[MACE-MPA-0 (machine-learned potential)] Mn-Co-Ni compound MnCoNi2 (Pmmm): cell volume = 45.79 Å³, number of formula units Z = 1, volume per atom = 11.45 Å³
[r2SCAN+rVV10] PuSI (Pmmn): cell volume V = 215.0 Å³, number of formula units Z = 2
[PET-OMAD-S (machine-learned potential)] calcium rhodium germanide CaRh2Ge2 (I4/mmm): cell volume (Z = 2) = 174.8 Å³, volume per atom = 17.48 Å³
[SevenNet-0 (machine-learned potential)] tin lead sulfide SnPb3S4 (Pm-3m): conventional cell volume (8 atoms) = 212.2 Å³